Simulation summary

## AgGaSi5 [P4/mmm, tetragonal], on the lattice of AgGaAl5
LDA results
electronic density of states near the Fermi level (within about 0.2 eV): 0.397 states/eV per atom

## 2H-NbS2, -0.75% uniaxial strain along [1-100]
rSCAN results
electronic density of states near the Fermi level (within about 0.2 eV): 0.878 states/eV per atom

## BaZnGa2In [I-4m2, tetragonal]
LDA results
electronic density of states near the Fermi level (within about 0.2 eV): 0.338 states/eV per atom

## InBiOTe [Cmme], at 1.5 GPa
PBEsol results
electronic density of states near the Fermi level (within about 0.2 eV): 0.443 states/eV per atom